First-principles data

Q: What does r2SCAN shifted to the HSE06 gap+SOC give for orthorhombic BiLaTe (Pnma)?
A: The long-wavelength index of refraction is 4.24, the high-frequency dielectric constant is 17.9, the n at 589 nm is 4.06, the optical birefringence (λ → ∞) is 0.963, the birefringence Δn at 589 nm is 1.007 and the optical absorption edge at 1 μm⁻¹ (direct transitions only) is 0.69 eV.

Task: estimate the DFT-r2SCAN result for cubic Cu2ZrMg (Fm-3m).
Answer: ε′(633 nm) -0.59 and ε″(633 nm) 12

Q: What does r2SCAN+rVV10 give for cubic perovskite SnKCl3?
A: The bulk modulus K is 26 GPa.

Q: What does r2SCAN+rVV10 give for triclinic C16H11AgN4O3 (P-1)?
A: The CBM effective mass is 2.20 m0.

Task: estimate the DFT-r2SCAN result for queitite (Pb4Zn2Si3O15S).
Answer: mean atoms-in-molecules (AIM) charge on Pb 1.50 e, mean atoms-in-molecules (AIM) charge on Zn 1.36 e, mean atoms-in-molecules (AIM) charge on Si 3.31 e, mean atoms-in-molecules (AIM) charge on S 4.04 e and mean atoms-in-molecules (AIM) charge on O -1.51 e

Task: estimate the r2SCAN+rVV10 result for tetragonal AgBaSb2 (P4/nmm).
Answer: average interband dielectric loss factor ε″ over the 800–2500 nm band 13

Q: What does DFT-r2SCAN give for tetragonal Zn4Pt5Mg (P4/mmm) (remark: metallic, and in good metals electrons carry most of the heat)?
A: The B/G ratio is 2.55, the longitudinal sound velocity is 4.39 km/s, the speed of sound (transverse waves) is 2.23 km/s, the mean sound speed is 2.49 km/s, the TD is 305 K and the κph,min is 0.83 W/(m·K).

Q: What does DFT-HSE06 give for rhombohedral ZnPbK2Cl6 (R-3)?
A: The calculated minimum direct band gap is 4.64 eV, the calculated energy gap including spin-orbit interaction is 3.75 eV and the calculated SOC-corrected minimum direct gap is 4.30 eV.